First-principles data

[r2SCAN meta-GGA] Bi2(SO4)3 in C2/c: calculated minimum direct band gap = 4.93 eV, calculated band gap with SOC = 3.73 eV
[HSE06 hybrid DFT] rhombohedral KYCdSeS2 in No. 160: calculated minimum direct band gap = 2.89 eV, calculated band gap with SOC = 2.68 eV